Computed values

Q: What does LDA give for KOsF6 (R-3m)?
A: The unit-cell volume (hexagonal axes, Z = 3) is 322.9 Å³.

Q: What does PBE give for TiNbN2 (#123)?
A: The unit-cell volume is 40.83 Å³, the number of formula units Z is 1 and the volume per atom is 10.21 Å³.

Task: estimate the r²SCAN result for YCu2AgP2 (#164).
Answer: unit-cell volume 98.52 Å³ and number of formula units Z 1

Task: estimate the PBEsol result for MoCoSi4 (#166).
Answer: unit-cell volume (hexagonal axes) 503.1 Å³ and number of formula units Z 6

Q: What does HSE06 give for CoCu15 (#187)?
A: The unit-cell volume (Z = 1) is 193.3 Å³ and the volume per atom is 12.08 Å³.

Task: estimate the PBE result for RuSe2 (Pnnm).
Answer: unit-cell volume 113.8 Å³ and number of atoms in the cell 6

Task: estimate the SevenNet-0 (machine-learned potential) result for Mo3Ga3B (#44) (remark: doubtful: it relaxed to a cell whose proportions differ from the given one's by over 8%).
Answer: unit-cell volume 197.1 Å³, number of formula units Z 2 and volume per atom 14.08 Å³

Task: estimate the vdW-DF-C09 result for Cu2ClBr (P3m1).
Answer: unit-cell volume 250.3 Å³, number of formula units Z 3 and volume per atom 20.85 Å³

Task: estimate the PBEsol result for CuNiSb (#216).
Answer: unit-cell volume (Z = 4) 189.9 Å³ and volume per atom 15.82 Å³

Task: estimate the LDA result for VPt (#129).
Answer: unit-cell volume (4 atoms) 55.42 Å³

Task: estimate the SevenNet-l3i5 (machine-learned potential) result for ScAlRh2 (#225).
Answer: unit-cell volume 242.5 Å³ and number of atoms in the cell 16

Task: estimate the r²SCAN result for CaAg5 (#216).
Answer: unit-cell volume (24 atoms) 477.8 Å³ and volume per atom 19.91 Å³

Q: What does r2SCAN+SOC give for WTaGeSi3 (#38)?
A: The unit-cell volume is 172.0 Å³ and the number of formula units Z is 2.

Task: estimate the r²SCAN result for Ba5SeS3Te (#44).
Answer: unit-cell volume 719.8 Å³ and number of atoms in the cell 20

Q: What does PBE give for In3GaSb4 (P-43m)?
A: The unit-cell volume (8 atoms) is 281.1 Å³ and the volume per atom is 35.13 Å³.

Q: What does PET-OMat-S (machine-learned potential) give for LaPdGaN (#129)?
A: The unit-cell volume (8 atoms) is 143.4 Å³.

Task: estimate the PBE+D3 result for GaAl2P3 (#156).
Answer: unit-cell volume 123.1 Å³ and number of atoms in the cell 6

Q: What does r²SCAN give for GaHf2GeTe2 (#115)?
A: The unit-cell volume (Z = 1) is 127.7 Å³.

Q: What does r2SCAN+rVV10 give for Tl3GaF6 (#12)?
A: The unit-cell volume (40 atoms) is 686.0 Å³.

Q: What does PBE give for AcPt (#225)?
A: The unit-cell volume is 240.4 Å³ and the number of formula units Z is 4.

Task: estimate the vdW-DF-cx result for In2Ga2As3P (#156).
Answer: unit-cell volume (8 atoms) 204.9 Å³

Task: estimate the MACE-MPA-0 (machine-learned potential) result for FeNi2Cu (#160).
Answer: unit-cell volume (hexagonal axes, Z = 3) 137.8 Å³

Task: estimate the PBEsol result for cubic perovskite LaCrO3 (remark: not the ground state).
Answer: unit-cell volume 57.03 Å³, number of formula units Z 1 and volume per atom 11.41 Å³

Q: What does PBEsol give for MoO2 (Imm2)?
A: The unit-cell volume (Z = 12) is 510.5 Å³.